- orthorhombic NiGe (Pnma): PBEsol unit cell volume 105.0 Å³, number of atoms in the cell 8